Simulation summary

orthorhombic Ag4As2O5 [Pnna, orthorhombic]; DD-r2SCANH with spin-orbit coupling; DD-r²SCANH direct–fundamental gap difference Eg,dir − Eg: 0.22 eV
Cu2Mg11S12 [P-3m1]; DD-r2SCANH with spin-orbit coupling; DD-r²SCANH direct–fundamental gap difference Eg,dir − Eg: 0.00 eV
AlGeSe [R-3m]; DD-r2SCANH with spin-orbit coupling; DD-r²SCANH direct–fundamental gap difference Eg,dir − Eg: 0.35 eV